r2SCAN+SOC gives electron carriers in Ca₂PN₃ [Cmce, #64] a highest power factor over relaxation time (300 K) of 9.3 ×10¹⁰ W/(m K² s), a highest power factor over relaxation time (600 K) of 29 ×10¹⁰ W/(m K² s) and a highest power factor over relaxation time (900 K) of 49 ×10¹⁰ W/(m K² s). r2SCAN+SOC gives electron carriers in BaZnBi₂ [I4/mmm, #139] (remark: The undoped crystal's own electrons and holes change the coefficient by 10 μV/K or more up to 10²⁰ per cm³ at 300 K, up to 10²¹ at 600 K and up to 10²¹ at 900 K, and the second set's often at heavier doping and lower temperature too. Those values, of which some even have their sign reversed, hang on the overlap, and on giving electrons and holes the same relaxation time. r2SCAN can close a real gap. HSE06 gives these bands no gap) a highest power factor over relaxation time (300 K) of 63 ×10¹⁰ W/(m K² s), a highest power factor over relaxation time (600 K) of 95 ×10¹⁰ W/(m K² s) and a highest power factor over relaxation time (900 K) of 85 ×10¹⁰ W/(m K² s). r2SCAN+SOC predicts that electron carriers in ordered In₀.₅Al₀.₅N [Pmc2₁, #26] has a highest power factor over relaxation time (300 K) of 1.8 ×10¹⁰ W/(m K² s), a highest power factor over relaxation time (600 K) of 5.0 ×10¹⁰ W/(m K² s) and a highest power factor over relaxation time (900 K) of 8.9 ×10¹⁰ W/(m K² s). r2SCAN+SOC predicts that holes in SrPdPt2O6 [Cmmm] (remark: The undoped crystal's own electrons and holes change the coefficient by 10 μV/K or more up to 10¹⁸ per cm³ at 300 K, up to 10²⁰ at 600 K and up to 10²⁰ at 900 K, and the second set's often at heavier doping and lower temperature too. Those values hang on the gap, and on giving electrons and holes the same relaxation time. r2SCAN usually makes a gap too narrow. HSE06 gives these bands a gap of 1.67 eV) has a highest power factor over relaxation time (300 K) of 22 ×10¹⁰ W/(m K² s), a highest power factor over relaxation time (600 K) of 41 ×10¹⁰ W/(m K² s) and a highest power factor over relaxation time (900 K) of 49 ×10¹⁰ W/(m K² s). HSE06+SOC gives electron carriers in AgIn₂SbTe₂ [Cmc2₁, #36] a highest power factor over relaxation time (300 K) of 3.0 ×10¹⁰ W/(m K² s), a highest power factor over relaxation time (600 K) of 17 ×10¹⁰ W/(m K² s) and a highest power factor over relaxation time (900 K) of 36 ×10¹⁰ W/(m K² s). r2SCAN+SOC predicts that electron carriers in Bi₄V₂O₁₁ [P1̄, #2] has a highest power factor over relaxation time (300 K) of 10 ×10¹⁰ W/(m K² s), a highest power factor over relaxation time (600 K) of 19 ×10¹⁰ W/(m K² s) and a highest power factor over relaxation time (900 K) of 20 ×10¹⁰ W/(m K² s). r2SCAN+SOC predicts that electron carriers in HgCdSeS [R3m, #160] (remark: The undoped crystal's own electrons and holes change the coefficient by 10 μV/K or more up to 10¹⁸ per cm³ at 600 K and up to 10¹⁹ at 900 K, and the second set's often at heavier doping and lower temperature too. Those values hang on the gap, and on giving electrons and holes the same relaxation time. r2SCAN usually makes a gap too narrow. HSE06 gives these bands a gap of 0.58 eV) has a highest power factor over relaxation time (with a coefficient of at least 100 microvolt per K, 600 K) of 2.1 ×10¹⁰ W/(m K² s) and a highest power factor over relaxation time (with a coefficient of at least 100 microvolt per K, 900 K) of 4.1 ×10¹⁰ W/(m K² s). r2SCAN+SOC predicts that hole-type charge carriers in scandium sesquisulfide (Sc₂S₃) [C2/c, #15] has a highest power factor over relaxation time (300 K) of 10 ×10¹⁰ W/(m K² s), a highest power factor over relaxation time (600 K) of 30 ×10¹⁰ W/(m K² s) and a highest power factor over relaxation time (900 K) of 46 ×10¹⁰ W/(m K² s). r2SCAN+SOC gives holes in tetragonal TlInSe2 [I4/mcm] (remark: The undoped crystal's own electrons and holes change the coefficient by 10 μV/K or more up to 10¹⁸ per cm³ at 900 K, and the second set's often at heavier doping and lower temperature too. Those values hang on the gap, and on giving electrons and holes the same relaxation time. r2SCAN usually makes a gap too narrow. HSE06 gives these bands a gap of 0.89 eV) a highest power factor over relaxation time (300 K) of 3.7 ×10¹⁰ W/(m K² s), a highest power factor over relaxation time (600 K) of 9.2 ×10¹⁰ W/(m K² s) and a highest power factor over relaxation time (900 K) of 15 ×10¹⁰ W/(m K² s). r2SCAN+SOC predicts that electron carriers in AgScCr₂O₈ [I4̄m2, #119] (remark: The undoped crystal's own electrons and holes change the coefficient by 10 μV/K or more up to 10¹⁹ per cm³ at 900 K, and the second set's often at heavier doping and lower temperature too. Those values hang on the gap, and on giving electrons and holes the same relaxation time. r2SCAN usually makes a gap too narrow. HSE06 gives these bands a gap of 1.73 eV) has a highest power factor over relaxation time (300 K) of 4.7 ×10¹⁰ W/(m K² s), a highest power factor over relaxation time (600 K) of 13 ×10¹⁰ W/(m K² s) and a highest power factor over relaxation time (900 K) of 22 ×10¹⁰ W/(m K² s). r2SCAN+SOC predicts that holes in Sr2V2O7 [C2/m] has a highest power factor over relaxation time (300 K) of 7.9 ×10¹⁰ W/(m K² s), a highest power factor over relaxation time (600 K) of 13 ×10¹⁰ W/(m K² s) and a highest power factor over relaxation time (900 K) of 14 ×10¹⁰ W/(m K² s). HSE06+SOC predicts that hole-type charge carriers in Zr₂TiNi₄Sb₄ [I4̄2m, #121] has a highest power factor over relaxation time (300 K) of 9.2 ×10¹⁰ W/(m K² s), a highest power factor over relaxation time (600 K) of 28 ×10¹⁰ W/(m K² s) and a highest power factor over relaxation time (900 K) of 48 ×10¹⁰ W/(m K² s).